Simulation summary

SnZnBa₂Se₅ (#36) | r2SCAN with spin–orbit coupling | valence-band spin-splitting energy 7 meV | α (VB spin splitting) 0.14 eV Å | energy separation of the spin-split conduction bands 0.00 meV | k-linear conduction-band spin-splitting coefficient 0.13 eV Å
ThBrCl₃ (#63) | r2SCAN with spin–orbit coupling | valence-band spin-splitting energy 0.00 meV | α (VB spin splitting) 0.00 eV Å | energy separation of the spin-split conduction bands 0.00 meV | k-linear conduction-band spin-splitting coefficient 0.00 eV Å
Ga₄BaO₇ (#176) | r2SCAN with spin–orbit coupling | valence-band spin-splitting energy 0.00 meV | α (VB spin splitting) 0.00 eV Å | energy separation of the spin-split conduction bands 0.00 meV | k-linear conduction-band spin-splitting coefficient 0.00 eV Å
C₉H₁₁Br₂NO₂ (#2) | r2SCAN with spin–orbit coupling | valence-band spin-splitting energy 0.00 meV | α (VB spin splitting) 0.00 eV Å | energy separation of the spin-split conduction bands 0.00 meV | k-linear conduction-band spin-splitting coefficient 0.00 eV Å
Na2CaMgF6 (P21/c) | r2SCAN with spin–orbit coupling | valence-band spin-splitting energy 0.00 meV | α (VB spin splitting) 0.00 eV Å | energy separation of the spin-split conduction bands 0.00 meV | k-linear conduction-band spin-splitting coefficient 0.00 eV Å
TaLi₃SeS₃ (#160) | r2SCAN with spin–orbit coupling | valence-band spin-splitting energy 0.00 meV | energy separation of the spin-split conduction bands 0.00 meV | k-linear conduction-band spin-splitting coefficient 0.06 eV Å
BiAuO2 (P63/mmc) | r2SCAN with spin–orbit coupling | valence-band spin-splitting energy 0.00 meV | α (VB spin splitting) 0.00 eV Å | energy separation of the spin-split conduction bands 0.00 meV | k-linear conduction-band spin-splitting coefficient 0.00 eV Å
Li5ScCl8 (Cmmm) | r2SCAN with spin–orbit coupling | valence-band spin-splitting energy 0.00 meV | α (VB spin splitting) 0.00 eV Å | energy separation of the spin-split conduction bands 0.00 meV | k-linear conduction-band spin-splitting coefficient 0.00 eV Å
C₃S₈ (#2) | r2SCAN with spin–orbit coupling | valence-band spin-splitting energy 0.00 meV | α (VB spin splitting) 0.00 eV Å | energy separation of the spin-split conduction bands 0.00 meV | k-linear conduction-band spin-splitting coefficient 0.00 eV Å
V₂Ta₂PbO₁₁ (#166) | r2SCAN with spin–orbit coupling | valence-band spin-splitting energy 0.00 meV | α (VB spin splitting) 0.00 eV Å | energy separation of the spin-split conduction bands 0.00 meV | k-linear conduction-band spin-splitting coefficient 0.00 eV Å
Sr₂BaSi₃O₉ (#2) | r2SCAN with spin–orbit coupling | valence-band spin-splitting energy 0.00 meV | α (VB spin splitting) 0.00 eV Å | energy separation of the spin-split conduction bands 0.00 meV | k-linear conduction-band spin-splitting coefficient 0.00 eV Å
lithium thioantimonite (#33) | r2SCAN with spin–orbit coupling | valence-band spin-splitting energy 0.00 meV | energy separation of the spin-split conduction bands 3 meV